Formula, Space group, System, Theory, Remark, Calculated band gap [eV], experiment
Cu2Zn0.75Mn0.25SiS4, Pmn2_1, random alloy, HSE06 hybrid DFT, -, 2.70, -
In2BiS4, P4/nnc, -, HSE06 hybrid DFT, -, 2.70, -
barium disilicate, Cmce, -, HSE06 hybrid DFT, -, 5.90, -
UCr2Na2Se6, C2/m, -, r2SCAN meta-GGA, -, 0.28, -
Ta2TiIr, Fm-3m, -, HSE12s, -, 0.00, -
c-boron nitride, -, +2.25% shear strain between [110] and [001], HSE06 hybrid DFT, -, 5.86, "unstrained BN (cubic, F-43m): band gap = 6.0 eV (uncertainty 0.5 eV, X-ray emission spectra)"
Al2Cr3Ge4, Fdd2, -, r2SCAN meta-GGA, -, 0.00, -
Np3CrTl3Se8, R-3m, -, HSE06 hybrid DFT, -, 0.00, -
In2Fe, Fmmm, -, r2SCAN meta-GGA, not the ground state, 0.00, -
C4H14Al2N2O10P2, P2_1/c, -, HSE06 hybrid DFT, -, 7.16, -
AgTa5, P2/m, -, HSEsol, -, 0.00, -
C8H10CuN8O6, P-1, -, r2SCAN+rVV10, -, 1.71, -
AlGa3N3P, R3m, "-1.5% biaxial strain in the (0001) plane, other dimensions held", B3PW91, -, 1.28, -
CdPt4Pd9Cr8Mg2, P4/mmm, -, r2SCANh, -, 0.00, -
Al7InN5AsP2, Pm, "+2% uniaxial strain along [010], other dimensions held", r2SCAN+D3(BJ)+SOC, -, 0.22, -
PuK2Cl6, C2/m, -, v2-sregTM, -, 0.53, -
Mg4Bi2O9, P-3c1, -, GW (G₀W₀@r2SCAN), -, 3.33, -
NiCoRu4Ta2, P4/mmm, "-3% uniaxial strain along [001], other dimensions held", HSE06 hybrid DFT, -, 0.00, -
CdMnFr2BrCl5, Cm, -, DD-RSH-CAM, -, 6.47, -
Ga3Sr3N5, P-1, -, DD-RSH-CAM with spin-orbit coupling, -, 2.97, -
Ag3S2, Fdd2, -, HSE06 hybrid DFT, -, 0.00, -
orthorhombic-I hafnium(IV) oxide, -, -, DD-RSH-CAM with spin-orbit coupling, -, 7.00, HfO2 (amorphous): band gap = 5.7 eV (electron energy loss spectroscopy)
Cs3Mn3InAsF9, C222, -, HSE06 hybrid DFT, -, 2.72, -
ZrY2Cs3Te6, C2/m, -, HSE06 hybrid DFT, -, 0.53, -